Computed values

Pb₂RbBr₅ (I4/mcm); HSE06+D3; volume of the conventional unit cell 988.2 Å³; number of atoms in the cell 32
LiI (lithium iodide) (P6₃mc); DFT-PBE; volume of the conventional unit cell 133.6 Å³; number of atoms in the cell 4
Si₄C₃Ge (P3m1); DFT (LDA); volume of the conventional unit cell (8 atoms) 100.0 Å³; volume per atom 12.50 Å³
Al₂SeS (R3m); PBE+D4; volume of the conventional unit cell (hexagonal axes) 545.0 Å³; number of atoms in the cell 24
RbTaO₃ (rubidium tantalate) (R3̄); MACE-MPA-0 (machine-learned potential); volume of the conventional unit cell (hexagonal axes, 30 atoms) 510.4 Å³; volume per atom 17.01 Å³
PtNiFe (Cc); DFT-r2SCAN; volume of the conventional unit cell 154.1 Å³; number of atoms in the cell 12
PdSe (palladium(II) selenide) (P4₂/m); DFT-PBEsol; volume of the conventional unit cell (Z = 8) 311.8 Å³
MnMgSb₂S₄Br₂ (C2/m); r²SCAN+rVV10; volume of the conventional unit cell (Z = 2) 460.4 Å³; volume per atom 23.02 Å³
MoTaNb₂ (Fm3̄m); DFT-r2SCAN; volume of the conventional unit cell 276.8 Å³; number of formula units Z 4
Zn₂Cd₄SSe₅ (P1); DFT-r2SCAN; volume of the conventional unit cell 313.8 Å³; number of atoms in the cell 12
LaRa₂I₂Br₅ (P2₁/m); r²SCAN+rVV10; volume of the conventional unit cell (20 atoms) 726.6 Å³
ZnCoVTi₂Si (P4/nmm); DFT-r2SCAN; volume of the conventional unit cell 170.4 Å³; number of atoms in the cell 12; volume per atom 14.20 Å³
AlNiTeO₆ (Pc); r²SCANh; volume of the conventional unit cell (Z = 2) 175.0 Å³; volume per atom 9.720 Å³
1T-SnSSe; PBE+D3(BJ); volume of the conventional unit cell (Z = 1) 71.76 Å³
HgPb₃STe₃ (Pm); r²SCAN-L; volume of the conventional unit cell (Z = 1) 305.6 Å³
Na₄GeS₄ (P4̄2₁c); DFT-r2SCAN; volume of the conventional unit cell 407.2 Å³; number of atoms in the cell 18